Simulation summary

According to PBEsol, Ni2CoGe [F-43m] has a unit cell volume of 175.3 Å³ and a number of formula units Z of 4.
At the r²SCAN level, K2AgAuO4 [Amm2] shows a unit cell volume of 301.8 Å³, a number of formula units Z of 2 and a volume per atom of 18.86 Å³.
According to PET-MAD-S 1.6 (machine-learned potential), Ga4Al2P5As [Cm] has a unit cell volume of 498.1 Å³ and a number of formula units Z of 2.
According to r²SCAN, Cu7Ag3 [P4/mmm] has a unit cell volume of 132.2 Å³, a number of formula units Z of 1 and a volume per atom of 13.22 Å³.